Simulation summary

L12 SnPt₃ by HISS => unit cell volume (4 atoms) 63.97 Å³, volume per atom 15.99 Å³
CsLi3TaNb3S12 (space group R-3) by MACE-MPA-0 (machine-learned potential) => conventional cell volume (hexagonal axes) 1238 Å³, number of atoms in the cell 60, volume per atom 20.64 Å³
GaMg (space group P4/mmm) by DFT-PBE => volume of the unit cell 38.46 Å³, number of formula units Z 1, volume per atom 19.23 Å³
Cu₇Sc₂Sr (space group R3̄m) by DFT (r2SCAN) => unit cell volume (hexagonal axes) 549.9 Å³, number of atoms in the cell 30
MgSi₂CN₂ (space group Cc) by DFT (r2SCAN) => cell volume (Z = 4) 252.2 Å³
3R beta-diindium triselenide by PBE+D3(BJ) => cell volume V (hexagonal axes, 15 atoms) 374.2 Å³
Pt₂RuTiSi₅ (space group P3m1) by DFT (r2SCAN) => unit cell volume (9 atoms) 143.2 Å³
chalcopyrite zinc tin nitride by DFT-PBEsol => conventional cell volume (16 atoms) 214.3 Å³
Mo₆LuSe₈ (space group R3̄) by DFT (r2SCAN) => cell volume (hexagonal axes) 916.2 Å³, number of formula units Z 3, volume per atom 20.36 Å³
CoBiGeO₅ (space group Pbam) by r2SCAN+U+rVV10 => cell volume V (32 atoms) 363.2 Å³
rock-salt lead(II) telluride by DFT-PBE => cell volume 283.2 Å³, number of atoms in the cell 8, volume per atom 35.40 Å³
indium(I) iodide (space group Pm3̄m) by DFT-PBE => unit cell volume 75.85 Å³, number of formula units Z 1, volume per atom 37.92 Å³
Al₂Ta₃Nb₃ (space group Pmm2) by DFT-PBEsol => unit cell volume 136.5 Å³, number of formula units Z 1
Cu₂Rh (space group I4/mmm) by DFT-PBEsol => unit cell volume (6 atoms) 72.98 Å³
MgY₁₄La (space group Amm2) by DFT (r2SCAN) => volume of the unit cell 1060 Å³, number of atoms in the cell 32
Os₂SrO₆ (space group P6₃/mcm) by N12 => cell volume 249.4 Å³, number of atoms in the cell 18
Zr2O (space group P-3m1) by hybrid DFT (HSE06) => unit cell volume (Z = 1) 47.65 Å³
thallium indium disulfide-III by DFT-PBEsol => cell volume 186.7 Å³, number of atoms in the cell 8
RuRh2Co2Al5 (space group Cm) by DFT (r2SCAN) => cell volume 249.4 Å³, number of formula units Z 2, volume per atom 12.47 Å³
K₃SbO₄ (space group P4̄3n) by DFT (r2SCAN) => volume of the unit cell (Z = 2) 328.8 Å³
LiH₆AsO₆ (space group P2₁) by r2SCAN+rVV10 => unit cell volume (28 atoms) 197.1 Å³
Ba4Ca2LaAgHf8O24 (space group Pm) by DFT (r2SCAN) => unit cell volume (Z = 1) 554.4 Å³
AlSBr (space group P2₁/m) by HSE06+D3 => volume of the unit cell 168.8 Å³, number of atoms in the cell 6
SrZn2Cl2F4 (space group Cm) by DFT (r2SCAN) => cell volume V 309.5 Å³, number of formula units Z 2
NiZn2 (space group Pnma) by DFT (r2SCAN) => volume of the unit cell 147.1 Å³, number of atoms in the cell 12
Sc₂MgO (space group R3m) by DFT-PBEsol => conventional cell volume (hexagonal axes, Z = 3) 203.9 Å³
CaMgH4 (space group P21/m) by PET-OMat-S (machine-learned potential) => unit cell volume 128.4 Å³, number of formula units Z 2
Sn₄Ni₄Ru₃FeMn₄ (space group P4̄3m) by MACE-MPA-0 (machine-learned potential) => conventional cell volume 232.7 Å³, number of formula units Z 1, volume per atom 14.54 Å³
Os₄LaSb₁₂ (space group Im3̄) by DFT (r2SCAN) => unit cell volume 821.8 Å³, number of formula units Z 2, volume per atom 24.17 Å³
VLi₃S₄ (space group P4̄3m) by PET-OMat-S (machine-learned potential) => cell volume V (8 atoms) 212.0 Å³, volume per atom 26.50 Å³
niobium subcarbide (space group P3̄m1) by DFT (r2SCAN) => unit cell volume 42.36 Å³, number of formula units Z 1
NbWS5 (space group P63mc) by r2SCAN+rVV10 => unit cell volume 260.5 Å³, number of atoms in the cell 14